compound; space group; theory; result
orthorhombic Co5CuAg6; Cmmm, no. 65; PBEsol; "cell volume V (24 atoms) 332.0 Å³; volume per atom 13.83 Å³"
orthorhombic YZn2Ga2; Fmmm, no. 69; PET-OMat-S (machine-learned potential); volume of the conventional unit cell (Z = 4) 371.1 Å³
A15 Nb3Al; Pm-3n; WC; "conventional cell volume 136.4 Å³; number of atoms in the cell 8"
monoclinic Sc5NbN6; C2/m, no. 12; r²SCAN; "unit cell volume 267.6 Å³; number of formula units Z 2"
orthorhombic Ti2AlSi3; Amm2, no. 38; PBEsol; unit cell volume (Z = 2) 171.7 Å³
Zr2Si; I4/mcm; HSE06; unit-cell volume (12 atoms) 231.1 Å³
pyrite-type cobalt diselenide; -; PBE; cell volume (Z = 4) 201.3 Å³
rhombohedral Sc4IrPt2; R-3m, no. 166; r²SCAN; "conventional cell volume (hexagonal axes, Z = 3) 403.2 Å³; volume per atom 19.20 Å³"
monoclinic Pb2Si4C3Ge3; Cm, no. 8; r²SCAN; cell volume (Z = 2) 449.8 Å³
C5Si7; P3m1; PBEsol; "volume of the unit cell 140.0 Å³; number of atoms in the cell 12"
tetragonal YCr4C4; I4/m, no. 87; PBEsol; volume of the unit cell (Z = 2) 188.5 Å³
trigonal ZnSnSe; P3m1, no. 156; r2SCAN+SOC; "unit cell volume (Z = 1) 67.42 Å³; volume per atom 22.47 Å³"
zinc-blende indium bismuthide; -; PBEsol; "unit cell volume 301.0 Å³; number of atoms in the cell 8"
trigonal PbGeSi4; P3m1, no. 156; LDA; volume of the conventional unit cell (Z = 2) 272.3 Å³
cubic IrPdCuGa; F-43m, no. 216; PET-MAD-S 1.6 (machine-learned potential); "conventional cell volume 213.8 Å³; number of atoms in the cell 16"
CdZnS2; R3m; r²SCAN; "cell volume V (hexagonal axes) 536.9 Å³; number of formula units Z 6"
monoclinic K4NaLiB2P4; Cm, no. 8; r2SCAN+rVV10; "cell volume V 608.3 Å³; number of formula units Z 2"
tetragonal PrCoB4; I4/mmm, no. 139; r²SCAN; "cell volume 511.2 Å³; number of atoms in the cell 48; volume per atom 10.65 Å³"
tetragonal Mg5Cd2NiO8; P4/mmm, no. 123; r2SCAN+U; "unit cell volume 167.7 Å³; number of formula units Z 1"
AlGaS2Te; Cc; r²SCAN; "cell volume V (20 atoms) 518.3 Å³; volume per atom 25.91 Å³"
monoclinic MgCu3O4; Cm, no. 8; PBE; unit-cell volume (Z = 2) 189.3 Å³
cubic Ra2FeMoO6; Fm-3m, no. 225; r²SCAN; "cell volume (40 atoms) 548.0 Å³; volume per atom 13.70 Å³"
rhombohedral RbMgZnBO3Br2; R3, no. 146; PBE0; unit cell volume (hexagonal axes, Z = 3) 650.3 Å³
RbCuF3; Pbam; r²SCAN; "unit cell volume 278.4 Å³; number of atoms in the cell 20"
PrCo4B; P6/mmm; r²SCAN; unit cell volume (Z = 2) 154.9 Å³
orthorhombic Ti2W5; Fmmm, no. 69; PBEsol; unit cell volume (Z = 4) 439.0 Å³
Co2PtPdNi4; Pmmm; MACE-MPA-0 (machine-learned potential); unit cell volume (8 atoms) 97.96 Å³
Au3Si; I4/mcm; PET-OMAD-S (machine-learned potential); "conventional cell volume 264.0 Å³; number of atoms in the cell 16"
trigonal yttrium oxyfluoride; -; r²SCAN; unit cell volume (hexagonal axes, 18 atoms) 235.6 Å³
C; R-3m; LDA; "unit cell volume (hexagonal axes) 106.2 Å³; number of atoms in the cell 12"
monoclinic Ag15Pd2Ir15S32; P2, no. 3; r2SCANh; unit cell volume (Z = 1) 1245 Å³
orthorhombic CsNbB2O6; Pmn21, no. 31; HSE06+D3; "unit cell volume 287.4 Å³; number of atoms in the cell 20"